First-principles data

InTe [R3m]
functional: an independent-particle absorption spectrum (r2SCAN+rVV10, shifted to HSE06's gap)
optical birefringence at 589 nm: 0.079
optical constant n at 589 nm: 3.48
computed absorption onset offset E_onset − Eg: 0.25 eV